r2SCAN+rVV10 gives C4H9N3O6 (space group P1) an electrons per atom (filled shells, N 2p) of 3.3 and a band centre from the valence band top (filled shells, N 2p) of -6.37 eV.

r2SCAN gives Hf2Zn2In (space group P4/mbm) an electrons per atom (filled shells, In 5p) of 2.6 and a band centre from the Fermi level (filled shells, In 5p) of -3.34 eV.

r2SCAN predicts that LaGaSnGe (space group No. 47) has an electrons per atom (filled shells, Ga 4p) of 1.7, a band centre from the Fermi level (filled shells, Ga 4p) of -2.91 eV, an electrons per atom (filled shells, Sn 5s) of 1.4, a band centre from the Fermi level (filled shells, Sn 5s) of -7.02 eV, an electrons per atom (filled shells, Sn 5p) of 2.3 and a band centre from the Fermi level (filled shells, Sn 5p) of -2.76 eV.

r2SCAN+rVV10 predicts that Cs<sub>2</sub>NaAs<sub>7</sub> (space group No. 14) has an electrons per atom (filled shells, Cs 5p) of 6.0, a band centre from the valence band top (filled shells, Cs 5p) of -8.90 eV, an electrons per atom (filled shells, As 4s) of 1.7, a band centre from the valence band top (filled shells, As 4s) of -10.18 eV, an electrons per atom (filled shells, As 4p) of 3.5 and a band centre from the valence band top (filled shells, As 4p) of -2.53 eV.

r2SCAN gives F₅Li₂PbRb (space group P4/mmm) an electrons per atom (filled shells, Rb 4p) of 5.9, a band centre from the valence band top (filled shells, Rb 4p) of -8.07 eV, an electrons per atom (filled shells, Pb 6s) of 1.9, a band centre from the valence band top (filled shells, Pb 6s) of -4.40 eV, an electrons per atom (filled shells, Pb 6p) of 0.7 and a band centre from the valence band top (filled shells, Pb 6p) of -3.34 eV.

r2SCAN+rVV10 gives AgSn4Se8 (space group R-3m) an electrons per atom (filled shells, Ag 4d) of 9.8, a band centre from the Fermi level (filled shells, Ag 4d) of -4.31 eV, an electrons per atom (filled shells, Sn 5s) of 1.4, a band centre from the Fermi level (filled shells, Sn 5s) of -8.00 eV, an electrons per atom (filled shells, Sn 5p) of 2.0 and an electrons per atom (filled shells, Se 4p) of 4.5.

r2SCAN+rVV10 gives PuCCl (space group No. 12) an electrons per atom (filled shells, Pu 6d) of 2.0, an electrons per atom (filled shells, Pu 5f) of 5.2, a band centre from the Fermi level (filled shells, Pu 5f) of -1.40 eV, an electrons per atom (filled shells, C 2p) of 2.9, an electrons per atom (filled shells, Cl 3p) of 5.2 and a band centre from the Fermi level (filled shells, Cl 3p) of -4.77 eV.

r2SCAN predicts that La2CuScSe5 (space group Cmc21) has an electrons per atom (filled shells, Se 4p) of 4.7 and a band centre from the valence band top (filled shells, Se 4p) of -3.07 eV.

r2SCAN predicts that Mn<sub>2</sub>CoRu (space group No. 123) has an electrons per atom (filled shells, Mn 3d) of 5.7, a band centre from the Fermi level (filled shells, Mn 3d) of -2.47 eV, an electrons per atom (filled shells, Co 3d) of 7.9, a band centre from the Fermi level (filled shells, Co 3d) of -1.95 eV, an electrons per atom (filled shells, Ru 4d) of 7.4 and a band centre from the Fermi level (filled shells, Ru 4d) of -2.85 eV.

r2SCAN+rVV10 predicts that C<sub>2</sub>H<sub>8</sub>AuBrN<sub>4</sub>S<sub>2</sub> (space group No. 15) has an electrons per atom (filled shells, H 1s) of 0.5, a band centre from the valence band top (filled shells, H 1s) of -8.73 eV, an electrons per atom (filled shells, S 3p) of 4.3, a band centre from the valence band top (filled shells, S 3p) of -2.83 eV, an electrons per atom (filled shells, Br 4p) of 5.7 and a band centre from the valence band top (filled shells, Br 4p) of -1.55 eV.

r2SCAN predicts that Sr2PtAu3In4 (space group P-4m2) has an electrons per atom (filled shells, Pt 5d) of 9.2, a band centre from the Fermi level (filled shells, Pt 5d) of -2.89 eV, an electrons per atom (filled shells, Au 5d) of 9.6, a band centre from the Fermi level (filled shells, Au 5d) of -4.89 eV, an electrons per atom (filled shells, In 5s) of 1.4 and a band centre from the Fermi level (filled shells, In 5s) of -5.65 eV.

r2SCAN+U gives FrNp<sub>3</sub>O<sub>9</sub> (space group No. 2) an electrons per atom (filled shells, Np 6d) of 1.6, a band centre from the valence band top (filled shells, Np 6d) of -3.93 eV, an electrons per atom (filled shells, Np 5f) of 3.6, a band centre from the valence band top (filled shells, Np 5f) of -2.07 eV, an electrons per atom (filled shells, O 2p) of 4.5 and a band centre from the valence band top (filled shells, O 2p) of -2.93 eV.

r2SCAN+rVV10 predicts that AgBi<sub>2</sub>SnSe<sub>4</sub> (space group No. 10) has an electrons per atom (filled shells, Ag 4d) of 9.9, a band centre from the Fermi level (filled shells, Ag 4d) of -4.53 eV, an electrons per atom (filled shells, Bi 6s) of 2.0, a band centre from the Fermi level (filled shells, Bi 6s) of -11.51 eV, an electrons per atom (filled shells, Bi 6p) of 2.5 and an electrons per atom (filled shells, Sn 5s) of 1.8.

r2SCAN predicts that LuNi<sub>2</sub>Al<sub>3</sub> (space group No. 191) has an electrons per atom (filled shells, Lu 5d) of 2.2, a band centre from the Fermi level (filled shells, Lu 5d) of -2.80 eV, an electrons per atom (filled shells, Lu 4f) of 14, a band centre from the Fermi level (filled shells, Lu 4f) of -4.88 eV, an electrons per atom (filled shells, Ni 3d) of 8.9 and a band centre from the Fermi level (filled shells, Ni 3d) of -2.31 eV.

r2SCAN predicts that AgAuSn2 (space group P21/m) has an electrons per atom (filled shells, Sn 5p) of 2.6 and a band centre from the Fermi level (filled shells, Sn 5p) of -3.44 eV.

r2SCAN gives La2MgAg (space group P4/mmm) an electrons per atom (filled shells, La 5d) of 2.5, a band centre from the Fermi level (filled shells, La 5d) of -1.28 eV, an electrons per atom (filled shells, La 4f) of 0.1, a band centre from the Fermi level (filled shells, La 4f) of -0.93 eV, an electrons per atom (filled shells, Ag 4d) of 9.7 and a band centre from the Fermi level (filled shells, Ag 4d) of -4.76 eV.